DFT results

LaTaN2O (Fmmm), +3% strain along the [100] axis, no transverse cell relaxation | PBEsol | hole effective mass (harmonic mean over directions): 0.303 m_0 | energy relative to the unstrained structure: 13.08 meV/atom | uniaxial stress (tension positive): 10.67 GPa
U2Co3Si5 (Ibam) | r2SCAN | Fermi-level DOS including spin-orbit effects: 0.39 per eV per atom